DFT results

Q: What does DD-RSH-CAM, as a correction to r2SCAN give for the (010) surface of Co2Si-type Sr2Ge?
A: The surface IP (DD-RSH-CAM) is 2.94 eV and the E_vac − E_CBM (DD-RSH-CAM) is 2.19 eV.

Experiment gives CaCoO3 (orthorhombic perovskite, Pnma) a Néel temperature of 95 K.
Task: estimate the r2SCAN+U result for CaCoO3 (space group #11).
Answer: Néel temperature TN 12 K, mean-field ordering temperature 26 K, Weiss temperature -21 K, magnon band width 17 meV and max. magnon speed 5.4 km s⁻¹

Task: estimate the r2SCAN+U+rVV10 result for RbCaMn2I8 (space group #147).
Answer: Ca NQCC (absolute value) 0.425 MHz, maximum calcium nuclear quadrupole resonance (NQR) frequency 0.091 MHz, EFG tensor eigenvalue Vzz for Mn -0.56 ×10²¹ V/m², EFG asymmetry (Mn) 0.00, Mn NQCC (absolute value) 4.44 MHz and maximum manganese nuclear quadrupole resonance (NQR) frequency 1.33 MHz

Q: What does DFT (r2SCAN) give for Pu2N2F (space group #12)?
A: The net magnetization is 1.36 T.